Computed values

Formula	Symmetry	Theory	Remark	Result
cubic CsCdCl3	#221	r2SCAN+rVV10	-	unit cell volume (5 atoms) 142.1 Å³; volume per atom 28.41 Å³
Ti3IrCo2	P4/mmm	hybrid DFT (HSE06)	doubtful	unit cell volume 84.02 Å³; number of formula units Z 1
InGaSb2	#46	DFT (PBEsol)	-	unit cell volume (32 atoms) 1011 Å³
B32 LiCd	-	DFT (r2SCAN)	-	unit cell volume (Z = 8) 297.0 Å³; volume per atom 18.56 Å³